Calculated properties

tetragonal LiZn2GaS4 (space group I-42m, tetragonal), at 15 GPa by r²SCAN+D4 => mean atomic volume 16.5 Å3/atom
orthorhombic Sc4Zr9Zn11 (space group Cmmm, orthorhombic) by r2SCAN => mean atomic volume 18.9 Å3/atom
monoclinic In2Al4PSb5 (space group Cm, monoclinic), (001) plane strained biaxially by -1.2% by HSE06 => mean atomic volume 29.0 Å3/atom
tetragonal Y3Mg4Ag (space group P4/mmm, tetragonal) by r2SCAN => mean atomic volume 25.2 Å3/atom
monoclinic V2Au (space group C2/m, monoclinic) by r2SCAN => mean atomic volume 14.8 Å3/atom
tetragonal Ti2VGe2 (space group P4/mbm, tetragonal) by r2SCAN => mean atomic volume 15.4 Å3/atom
tetragonal Ta5Ni21Pt5Te10 (space group I4, tetragonal) by r2SCAN => mean atomic volume 17.3 Å3/atom
TlGaSTe (space group P3m1), +2% biaxial strain in the (0001) plane by vdW-DF-C09 => mean atomic volume 29.5 Å3/atom
monoclinic C2H8IN (space group C2/m, monoclinic) by HSE06+D3(BJ) => mean atomic volume 11.1 Å3/atom
hexagonal TaZn3 (space group P-6m2, hexagonal) by HSE06 => mean atomic volume 16.0 Å3/atom
RhN2 (space group Pnnm) by r2SCAN => mean atomic volume 9.2 Å3/atom
tetragonal Ga7NP6 (space group I-4m2, tetragonal) by LDA => mean atomic volume 18.3 Å3/atom
monoclinic ordered GeTe0.5S1.5 (space group C2, monoclinic), -0.5% axial strain in the [010] direction by r2SCAN => mean atomic volume 27.4 Å3/atom
hexagonal Ti2CAs (space group P63/mmc, hexagonal) by SevenNet-l3i5 (machine-learned potential) (remark: doubtful: it relaxed to a cell whose proportions differ from the given one's by over 8%) => mean atomic volume 13.3 Å3/atom
orthorhombic CsK2HgCl5 (space group Immm, orthorhombic) by r²SCAN+rVV10 => mean atomic volume 31.4 Å3/atom
TaCu (space group P21/m) by PET-OMat-S (machine-learned potential) => mean atomic volume 15.1 Å3/atom
monoclinic K2NaCu2Cl6 (space group C2/m, monoclinic) by r²SCAN+U+rVV10 => mean atomic volume 25.8 Å3/atom
zinc-blende gallium antimonide (space group F-43m, cubic), at 3 GPa by vdW-DF3-opt2 => mean atomic volume 27.5 Å3/atom
GaSiO2 (space group Amm2) by r2SCAN => mean atomic volume 16.4 Å3/atom
triclinic C27H20Br2O3 (space group P1, triclinic) by r²SCAN+rVV10 => mean atomic volume 10.5 Å3/atom
InAlSb2 (space group P-4m2), +1.6% biaxial strain in the (001) plane by LAK => mean atomic volume 34.6 Å3/atom
orthorhombic ordered Ba0.25Sr0.75Si0.25Ge0.75 (space group Pmm2, orthorhombic) by HISS => mean atomic volume 29.4 Å3/atom
orthorhombic HfAuZn3 (space group Pnma, orthorhombic) by r2SCAN => mean atomic volume 16.7 Å3/atom
AlSe (space group R3m) by r²SCAN+rVV10 => mean atomic volume 25.0 Å3/atom